orthorhombic Ga2Se3; HSE; volume of the unit cell (10 atoms) 256.2 Å³
Al4Te3Se3 (Cm, no. 8); r²SCAN; volume of the unit cell 611.4 Å³; number of formula units Z 2
cubic KBH4 (F-43m); RPBE+D3; volume of the unit cell (Z = 4) 313.6 Å³
FeGaAlRhO6 (R3); r2SCAN+U; volume of the unit cell (hexagonal axes) 293.1 Å³; number of formula units Z 3; volume per atom 9.770 Å³
ScPd6Sb (P4/mmm, no. 123); PET-OMAD-S (machine-learned potential); volume of the unit cell 124.3 Å³; number of formula units Z 1
Ca2BrClF2 (P4mm, no. 99); r2SCAN+rVV10; volume of the unit cell 109.3 Å³; number of formula units Z 1; volume per atom 18.21 Å³
LaB2C2 (P4/mbm, no. 127); r2SCAN+rVV10; volume of the unit cell 115.5 Å³; number of atoms in the cell 10
NaAgSe (P4/nmm, no. 129); SevenNet-0 (machine-learned potential); volume of the unit cell 135.0 Å³; number of atoms in the cell 6
TiTa3V8 (P3m1, no. 156); r²SCAN; volume of the unit cell 178.1 Å³; number of atoms in the cell 12
ScRuCu4 (F-43m, no. 216); r²SCAN; volume of the unit cell 315.8 Å³; number of atoms in the cell 24
MgCd3Zn2S6 (Cm, no. 8); GGA-PBEsol; volume of the unit cell (24 atoms) 539.6 Å³
monoclinic ZrO2 (P21/c, no. 14); PET-OMAD-S (machine-learned potential); volume of the unit cell (Z = 4) 139.3 Å³
Cs3Mo2N5 (I41, no. 80); r²SCAN; volume of the unit cell (80 atoms) 1838 Å³; volume per atom 22.98 Å³
AlI3 (P21/c); RPBE (remark: it relaxed far from the starting structure); volume of the unit cell (Z = 4) 1162 Å³; volume per atom 72.63 Å³
CsSrF3 (Pm-3m, no. 221); GGA-PBE; volume of the unit cell (Z = 1) 112.0 Å³
Ta3Au4 (I4/mmm, no. 139); GGA-PBEsol; volume of the unit cell (Z = 2) 240.7 Å³